crystal; space group; theory; mean atomic volume [Å³ per atom]
NiSi5P4; I-4; r²SCAN+rVV10; 17.8
Y3MgAg4; Im-3m; DFT-r2SCAN; 22.8